crystal, space group, system, functional, remark, result
Mg3Zn4Ga4, Immm, -, r²SCAN, -, mean Bader charge (Mg) 1.58 e; mean Bader charge (Zn) -0.35 e; mean Bader charge (Ga) -0.84 e
IrRh3Sr2, "R-3m, no. 166", -, r²SCAN, -, bulk modulus 128 GPa
Bi2AuO5, P4/ncc, -, r²SCAN, -, wavelength (dip in reflectance) 740 nm; reflectance (dip in reflectance) 20 %
Be2ZnTe3, "Imm2, no. 44", -, r2SCAN+rVV10, -, energy of formation -0.5 eV/atom
Mg2RbCsSb2, "P4mm, no. 99", -, PET-MAD-S 1.6 (machine-learned potential), -, bulk modulus 20 GPa
CsNO2, "P3121, no. 152", -, r2SCAN shifted to the HSE06 gap, -, refractive index at 589 nm (across c) 1.57; refractive index at 589 nm (along c) 1.70
β-MnS, -, -, r²SCAN, -, TO phonon at Γ 286 cm⁻¹
SnLa2Te5, "Pbam, no. 55", -, r2SCAN+rVV10, -, plasma frequency 1.76 eV; rms Fermi velocity 3.21 ×10⁵ m/s; resistivity times mean free path 59.2 ×10⁻¹⁶ Ω m²; lowest plasma frequency 0.84 eV; highest plasma frequency 2.36 eV; resistivity times mean free path along best axis 32.3 ×10⁻¹⁶ Ω m²
TaTe4I, "P-1, no. 2", "O_I center, in equilibrium with the phases into which the crystal would decompose", r2SCAN+rVV10 with HSE06 band edges, further charges may be stable, formation energy with Fermi level in mid gap 3.90 eV
In2AuAsS2, "I-4m2, no. 119", -, PET-MAD-S 1.6+D3(BJ) (machine-learned potential), -, lowest optical phonon at the zone centre (negative if imaginary) -41.17 cm⁻¹
ZrHfSi2, "Amm2, no. 38", -, r²SCAN, -, mean Bader charge (Hf) 1.34 e; mean Bader charge (Zr) 1.33 e; mean Bader charge (Si) -1.33 e
Bi2In2Se5, P-3m1, -, r2SCAN+rVV10, -, elastic constant (C11) 80.6 GPa; elastic constant (C12) 30.2 GPa; elastic constant (C13) 27.8 GPa; elastic constant (C33) 44.7 GPa; elastic constant (C44) 18.6 GPa; elastic constant (C14) -6.5 GPa
C5H7FO4, "P21/c, no. 14", -, r2SCAN+rVV10, -, energy above hull 251 meV/atom; cohesive energy 4.60 eV/atom; density 1.73 g/cm³
Ga2Ti6BC, "C2/m, no. 12", -, r2SCAN+SOC, doubtful: it includes the strain energy of another functional's geometry, energy of mixing from Ti3GaC and Ti3GaB in the Cmcm structure 1.458 meV/atom
I41/amd YSi2(001) on F-43m ZnSe(100), -, -, r2SCAN+rVV10 with HSE06 band edges, this method failed a lab check: a barrier's change between two metals on one substrate, electron barrier 1.06 eV; hole barrier 1.28 eV
InGa4N5, I-4m2, -, r²SCAN, -, lowest optical phonon at the zone centre (negative if imaginary) 98.76 cm⁻¹; mean electronic relative permittivity 6.056; long-wavelength refractive index (mean over directions) 2.461